MgGeP2 (I-42d), holes / r2SCAN + spin-orbit coupling / S (900 K, doping 1e+18 cm⁻³) 702 μV/K / S (900 K, doping 1e+19 cm⁻³) 504 μV/K / S (900 K, doping 1e+20 cm⁻³) 315 μV/K / S (900 K, doping 1e+21 cm⁻³) 154 μV/K
HfSiO (P4/nmm) / DFT-r2SCAN / formation energy from the elements -1.9 eV per atom